First-principles data

At the r2SCAN+U level, tetragonal Ca3Mn2Si3O12 (space group I41/a, tetragonal) (at 300 K) shows a phonon thermal conductivity in the a direction inside one 100 nm grain of 2.4 W/mK, a κL along b in a single 100 nm grain of 2.4 W/mK and a lattice contribution to the thermal conductivity along c within one grain of size 100 nm of 2.3 W/mK.
According to DFT (r2SCAN), hexagonal Hf4InPb2N2 (space group P63/mmc, hexagonal) has a mass density of 12.09 g/cm^3, a cohesion energy of 5.71 eV atom⁻¹ and a DOS at the Fermi level of 0.404 per eV per atom.
According to DFT (r2SCAN), Mn3Ga2Cr12Se24 (space group I-4m2) has an effective DOS Nv (T = 300 K) of 1e+20 per cm³, an E(VB) − E(VB−1) in the spin channel of the valence-band maximum of 0.00 eV and an energy separation between the spin-up and spin-down valence-band maxima of 0.47 eV.
According to DFT (r2SCAN), Ir2SnSi (space group Pmmn) has a DOS(EF) (with SOC) of 0.26 per eV per atom.
At the r2SCAN+SOC level, the (110) tetragonal Mg2La3In surface (space group P4/mmm, tetragonal) (13.8 Å film) shows an E_vac − EF of 3.3 eV.
At the DFT (r2SCAN) level, Li7Pb2 (space group P-3m1) shows a 400–700 nm absorption cross section per volume of a sphere in water in the small-particle limit of 18 μm²/μm³ and a 700–1350 nm absorption cross section per volume of a sphere in water in the small-particle limit of 7.0 μm²/μm³.
According to DFT (r2SCAN), HfMoMn (space group Imma) has an average spin moment ms per Mn site including the moments it induces of 1.56 Bohr magnetons.
According to hybrid DFT (HSE06), the C-Ga pair (C_{O}–Ga_{Zr}) in baddeleyite (zirconium oxide) has an E_bind for Fermi level in the middle of the gap (positive = bound) of 3.04 eV and an E_bind for neutral defects (positive = bound) of 3.89 eV.
At the r2SCAN+U level, orthorhombic Ce3CmV4O16 (space group C222, orthorhombic) shows an E_form of -3.2 eV atom⁻¹.
At the r2SCAN+U level, trigonal Ba3Fe2WO9 (space group P-3m1, trigonal) shows a lattice vibrational free energy at 50 K of 56 meV atom⁻¹, a lattice vibrational free energy at 100 K of 54 meV atom⁻¹, a lattice vibrational free energy at 200 K of 43 meV atom⁻¹, a lattice vibrational free energy at 298 K of 24 meV atom⁻¹, a lattice vibrational free energy at 600 K of -75 meV atom⁻¹ and a lattice vibrational free energy at 1000 K of -261 meV atom⁻¹.
According to hybrid DFT (HSE06), monoclinic Rb12O5F2 (space group C2/m, monoclinic) has a calculated minimum direct energy gap of 2.23 eV and a calculated Eg^SOC of 2.15 eV.
At the hybrid DFT (HSE06) level, ZnBeSe2 (space group Pmn21) shows a calculated band gap Eg of 3.4 eV.
At the DFT (r2SCAN) level, Ti2RhGa2 (space group P4/mbm) shows a partial DOS of Ti 3d states at EF per eV and Ti atom of 1.17, a partial DOS of Rh 4d states at EF per eV and Rh atom of 0.57, a partial DOS of Ga 4s states at EF per eV and Ga atom of 0.026 and a partial DOS of Ga 4p states at EF per eV and Ga atom of 0.15.
According to r2SCAN+rVV10, a Ni3Se2 (11-20)/BaPdS2 (110) stack (remark: this method failed a lab check: work of separation) has a work of separation of 1.61 J/m^2.
According to r2SCAN shifted to the HSE06 gap, hexagonal KAs4O6(N3) (space group P6/mmm, hexagonal) has a static refractive index n(0) of 1.88, an electronic part of the relative permittivity (εel) of 3.52, a RI at 589 nm of 1.92, a static electronic birefringence of 0.123, a birefringence (λ = 589 nm) of 0.146 and an Abbe value of 25.
At the DFT (r2SCAN) level, monoclinic Ni3Ir7 (space group C2/m, monoclinic) shows an average Bader charge of Ni of 0.37 e and an average Bader charge of Ir of -0.16 e.